Simulation summary

La4NbAs2Te [P2/m], on the lattice of La4SbAs2Te by r²SCAN -> θD^el 209.4 K
orthorhombic La₂PTe [Pmmn] by r²SCAN -> θD^el 263.2 K
Y2W2S9 [P-1] by GGA-PBEsol -> θD^el 266.9 K
monoclinic ordered Na₀.₇₅Li₁.₂₅S [Pm] by MACE-MPA-0+D3(BJ) (machine-learned potential) -> θD^el 353.5 K